Simulation summary

Compound  Symmetry  Method  Result
GaBP2  #122  DFT-r2SCAN  conventional cell volume 247.4 Å³; number of formula units Z 4
ordered Na0.2Li0.8H  #166  DFT-r2SCAN  conventional cell volume (hexagonal axes, 30 atoms) 275.4 Å³
NpCo2Ge2  I4/mmm  DFT-r2SCAN  conventional cell volume (10 atoms) 162.5 Å³
Be3Pd4Si  #146  DFT-r2SCAN  conventional cell volume (hexagonal axes) 290.2 Å³; number of formula units Z 3